DFT results

formula & symmetry & method & result \\
\hline
MgRhGe & Pnma & DFT (r2SCAN) & bare conduction-electron plasma energy E$_p$ 4.31 eV; minimum Drude plasma frequency over polarization directions 3.34 eV; energy of the lowest plasmon mode 17.71 eV; Q$_{LSP}$ (−ε′/ε″) at 633 nm 0.27; total solar absorptance of an opaque surface 44 %; T$_{lum}$ (film thickness 10 nm) 31 % \\
Bi6AsO12 & R-3 & DFT (r2SCAN) & bare conduction-electron plasma energy E$_p$ 1.51 eV; total solar absorptance of an opaque surface 82 %; T$_{lum}$ (film thickness 10 nm) 88 %; hyperbolic bandwidth 0.00 eV; mean imaginary part of the interband dielectric function from 800 to 2500 nm 1.7 \\